compound	symmetry	method	result
Kr	No. 225	BEEF-vdW	unit cell volume (4 atoms) 206.3 Å³
ZnGeTe2	No. 160	hybrid DFT (HSE06)	unit cell volume (hexagonal axes) 376.1 Å³; number of atoms in the cell 12
Ga3PAs2	No. 119	DFT (LDA)	unit cell volume (Z = 2) 256.1 Å³
HfZrAsP	P-6m2	DFT (PBEsol)	unit cell volume 148.5 Å³; number of formula units Z 2; volume per atom 18.56 Å³
SnPbCs2Br6	No. 123	DFT (PBE)	unit cell volume (Z = 1) 423.6 Å³
ScNi8	I4/mmm	DFT (r2SCAN)	unit cell volume (Z = 2) 204.8 Å³
Ag2SeO4	No. 70	hybrid DFT (HSE06)	unit cell volume (Z = 8) 858.5 Å³
Ba2RhO4	I4/mmm	DFT (r2SCAN)	unit cell volume 213.6 Å³; number of formula units Z 2
Mo3ReS5Te3	No. 156	rev-vdW-DF2	unit cell volume (12 atoms) 240.4 Å³; volume per atom 20.04 Å³
Ba4FeGa2S6F4	Pnma	DFT (r2SCAN)	unit cell volume 1465 Å³; number of atoms in the cell 68
B2 NiAl	Pm-3m	SCAN	unit cell volume (2 atoms) 23.25 Å³
ScYO3	P3m1	DFT (LDA)	unit cell volume 58.51 Å³; number of formula units Z 1
NbTa3N4	No. 187	rev-vdW-DF2	unit cell volume 86.98 Å³; number of formula units Z 1
AuBa3H5	No. 194	DFT (r2SCAN)	unit cell volume 362.7 Å³; number of atoms in the cell 18
B-type Y2O3	-	SevenNet-0+D3(BJ) (machine-learned potential)	unit cell volume 415.5 Å³; number of atoms in the cell 30; volume per atom 13.85 Å³
Ba5K2Sb3As	No. 63	DFT (r2SCAN)	unit cell volume (44 atoms) 1875 Å³